Computed values

Calculations on Cu6Ca2P5 (I4/mmm, tetragonal) with r²SCAN yield a density of electronic states g(E) within roughly 0.4 eV on either side of the Fermi level of 0.191 states/eV per atom.
Calculations on TcTlCsFCl5 (Imm2, orthorhombic) with LDA yield a density of electronic states g(E) within roughly 0.4 eV on either side of the Fermi level of 0.886 states/eV per atom.
Calculations on NiCuO2 (Pmmm, orthorhombic) (+0.5% uniaxial strain along [010]) with PBEsol yield a density of electronic states g(E) within roughly 0.4 eV on either side of the Fermi level of 0.555 states/eV per atom, a strain energy of 0.131 meV per atom and a uniaxial normal stress (compression negative) of 0.884 GPa.
Calculations on TiTaC2 (P-6m2, hexagonal) with WC yield a density of electronic states g(E) within roughly 0.4 eV on either side of the Fermi level of 0.319 states/eV per atom.
Calculations on Nb3Si (Pmmn, orthorhombic) with PBEsol yield a density of electronic states g(E) within roughly 0.4 eV on either side of the Fermi level of 0.765 states/eV per atom.
With vdW-DF3-opt1, we obtain for Na substituting for Sr (13-fold site) in Ba5Sr5Mg2 (C2/m) (1 in 15) a density of electronic states g(E) within roughly 0.4 eV on either side of the Fermi level of 1.437 states/eV per atom.
With vdW-DF3-opt1, we obtain for PbGe3 (P-4m2) a density of electronic states g(E) within roughly 0.4 eV on either side of the Fermi level of 0.142 states/eV per atom.
With HSE06, we obtain for AlZnVTi3C2 (Cm, monoclinic) a density of electronic states g(E) within roughly 0.4 eV on either side of the Fermi level of 0.320 states/eV per atom.
Calculations on SnInCu10 (C2/m, monoclinic) (-2.4% biaxial strain in the (010) plane) with HSE12s (remark: doubtful) yield a density of electronic states g(E) within roughly 0.4 eV on either side of the Fermi level of 0.207 states/eV per atom.
With MS-PBEl, we obtain for AlFe5Ti6 (Immm, orthorhombic) a density of electronic states g(E) within roughly 0.4 eV on either side of the Fermi level of 0.584 states/eV per atom.
With r²SCAN+SOC, we obtain for Ga7NP3Sb3 (R3m) a density of electronic states g(E) within roughly 0.4 eV on either side of the Fermi level of 0.104 states/eV per atom.
Calculations on CaCuO2 (P4/mmm) with vdW-DF3-opt2 yield a density of electronic states g(E) within roughly 0.4 eV on either side of the Fermi level of 0.180 states/eV per atom.